Computed values

crystal & symmetry & functional & result \\
\hline
Ti3Pd5 & P4/mmm & MS2 & cell volume 121.3 Å³; number of atoms in the cell 8; volume per atom 15.17 Å³ \\
Mg2Ta8V3Be36C30 & P4/mmm & DFT (PBEsol) & unit cell volume (79 atoms) 631.2 Å³; volume per atom 7.990 Å³ \\
La2CoHfO6 & C2/m & r2SCAN+U & volume of the unit cell 265.0 Å³; number of atoms in the cell 20 \\
TiReFe4 & F-43m & vdW-DF2 & cell volume V (24 atoms) 310.7 Å³ \\
RbCaCo₄P₄ & #123 & DFT (PBE) & unit cell volume 171.1 Å³; number of atoms in the cell 10 \\
Li3O & R-3c & DFT (r2SCAN) & unit cell volume (hexagonal axes) 425.0 Å³; number of formula units Z 6 \\
W3Nb4 & R3m & DFT (PBEsol) & unit-cell volume (hexagonal axes) 359.7 Å³; number of formula units Z 3; volume per atom 17.13 Å³ \\
MgAlGaO₄ & #74 & MACE-MPA-0+D3(BJ) (machine-learned potential) & unit-cell volume (28 atoms) 280.6 Å³ \\
VAuZn2 & P4/mmm & PET-OMAD-S (machine-learned potential) & cell volume (4 atoms) 57.06 Å³ \\
Mg₂ScZrAu₂In₂ & #115 & vdW-DF3-opt2 & volume of the conventional unit cell (8 atoms) 159.3 Å³ \\
GaBAsSb & #156 & MS2 & unit cell volume (Z = 1) 77.37 Å³ \\
GdY₂Ag₃In₃ & #38 & PET-OMat-S (machine-learned potential) & unit cell volume 428.9 Å³; number of formula units Z 2; volume per atom 23.83 Å³ \\
CuZnAl₂Si₃BN₈ & #81 & hybrid DFT (HSE06) & unit cell volume (16 atoms) 149.9 Å³ \\
CoSbO3 & P4mm & rev-vdW-DF2 & conventional cell volume (Z = 1) 62.81 Å³ \\
LaAu₂Si₂ & #129 & DFT (PBEsol) & unit cell volume (10 atoms) 192.3 Å³ \\
TiV₂Mn₃ & #123 & DFT (r2SCAN) & conventional cell volume (6 atoms) 79.80 Å³; volume per atom 13.30 Å³ \\
NiPd₃Hg₄ & #123 & DFT (r2SCAN) & unit cell volume (8 atoms) 135.5 Å³ \\
LiMoOsAl & #216 & MACE-MPA-0 (machine-learned potential) & conventional cell volume (16 atoms) 221.2 Å³ \\
Hf₃N & #182 & r2SCAN+rVV10 & cell volume V (8 atoms) 137.8 Å³; volume per atom 17.22 Å³ \\
BaLa₂Ti₃O₁₀ & #11 & DFT (r2SCAN) & cell volume V 854.4 Å³; number of atoms in the cell 64 \\
Zn₄SSe₃ & #31 & DFT-LDA & conventional cell volume 343.1 Å³; number of formula units Z 2 \\
HfSeTe & #186 & DFT-LDA & cell volume 155.3 Å³; number of atoms in the cell 6 \\
tetragonal spinel Mn₃O₄ & - & DFT (PBE) & cell volume 316.7 Å³; number of atoms in the cell 28 \\
Nb3BeGa & Pmc21 & DFT (r2SCAN) & volume of the unit cell (10 atoms) 155.3 Å³ \\